Simulation summary

Crystal, Symmetry, Theory, Cell volume (96 atoms) [Å³], Volume per atom [Å³]
orthorhombic lithium metatitanate, "Fddd, no. 70", r2SCAN+U, 844.8, 8.800